We ran DFT (PBEsol) on AuNi$_3$Sn$_3$ [No. 8] and found that its volume of the unit cell is 237.0 Å³ and its number of atoms in the cell is 14. When ordered Sc$_{0.5}$Al$_{0.5}$N [No. 166] is calculated with SevenNet-0+D3(BJ) (machine-learned potential), the volume of the unit cell (hexagonal axes, 12 atoms) is 117.8 Å³. We ran HISS on NbIrTiAl [No. 216] (remark: not the ground state) and found that its volume of the unit cell (Z = 4) is 247.4 Å³. We ran DFT (r2SCAN) on Mn$_4$CoAuN$_2$ [No. 187] and found that its volume of the unit cell is 94.40 Å³ and its number of formula units Z is 1.